DFT results

Q: What does MACE-MPA-0 (machine-learned potential) give for Ti3TeSe2 (space group C2/m, No. 12) (remark: doubtful: it includes the strain energy of another functional's geometry)?
A: The E_f is -0.92 eV/atom.

Task: estimate the r2SCAN + SOC result for n-type carriers in Sr4BiNTe (space group I4mm, No. 107) (remark: The undoped crystal's own electrons and holes change the coefficient by 10 μV/K or more up to 10¹⁸ per cm³ at 900 K, and the second set's often at heavier doping and lower temperature too. Those values hang on the gap, and on giving electrons and holes the same relaxation time. r2SCAN usually makes a gap too narrow. HSE06 gives these bands a gap of 0.94 eV).
Answer: 300 K Seebeck coefficient when doped to 1e+18 carriers per cubic centimeter -366 uV/K, 300 K Seebeck coefficient when doped to 1e+19 carriers per cubic centimeter -180 uV/K and 300 K Seebeck coefficient when doped to 1e+20 carriers per cubic centimeter -56 uV/K

Q: What does DFT (PBEsol) give for VPd2Ni (space group P4/mmm, No. 123)?
A: The lowest zone-center optical phonon frequency (negative if imaginary) is 108.2 cm^-1.

Task: estimate the DFT (PBEsol) result for KCdPS4 (space group I-4, No. 82) (remark: doubtful).
Answer: harmonic average of the effective mass of holes over crystal directions 2.825 m0

Q: What does r2SCAN+rVV10 give for the Cu15Si4 (110) [I-43d]/scandium fluoride (110) [Pm-3m] interface?
A: The closest atomic contact across the interface is 1.95 Å and the interface dipole barrier is -1.88 eV.

Q: What does DFT (PBEsol) give for Ti2SiGeO8 (space group I-4m2)?
A: The lowest zone-center optical phonon frequency (negative if imaginary) is 121.7 cm^-1, the ε_∞ (isotropic average) is 5.949, the zero-frequency electronic refractive index (directional average) is 2.439 and the n_e − n_o is 0.017.

Task: estimate the DFT (r2SCAN) result for MnAu4Al (space group C2/m, No. 12).
Answer: largest sphere-integrated spin magnetic moment 4.18 Bohr magnetons

Task: estimate the r2SCAN+D3(BJ) result for ordered WS1.75Se0.25 (space group Cm, No. 8).
Answer: volume 18.3 Å^3/atom

Task: estimate the r2SCAN+rVV10 result for amorphous Hf76Al24 oxide (remark: a learned potential made the glass).
Answer: mass per unit volume 8.27 g cm⁻³

Q: What does r2SCAN+D3(BJ)-ATM+SOC give for Ta2MoZn (space group P4/mmm, No. 123)?
A: The density of states N(E) averaged over approximately E_F ± 0.4 eV is 0.444 states/eV per atom.

Q: What does r2SCAN+rVV10 give for ZnSi2As2 (space group I41/amd, No. 141)?
A: The modulus of elasticity in shear is 49 GPa and the Young's modulus (Y) is 122 GPa.

Q: What does DFT (r2SCAN) give for Ti3Pd5 (space group P4/mmm, No. 123)?
A: The Drude plasma energy ħΩ_p is 3.67 eV, the root-mean-square Fermi velocity is 3.74 ×10⁵ m/s, the ρ·λ is 14.4 ×10⁻¹⁶ Ω m², the smallest principal plasma frequency is 2.51 eV, the highest plasma frequency ω_p in any direction is 4.13 eV and the ρ × λ (best axis) is 11.3 ×10⁻¹⁶ Ω m².